rev-vdW-DF2 predicts that ScBiSb₂S₃Te₃ (space group Pm, No. 6) has an optical reflectance for 589 nm light of 57.91 %, an index of refraction at 589 nm of 5.196, an imaginary refractive index (589 nm) of 3.315, an index of refraction at 193 nm of 1.078 and an imaginary refractive index (193 nm) of 1.467.